Simulation summary

formula, space group, functional, density [g/cc]
orthorhombic HfWO4, Cmmm, r2SCAN+U, 9.68